NiZnAl [#74] / r2SCAN / cell volume V 176.6 Å³ / number of atoms in the cell 12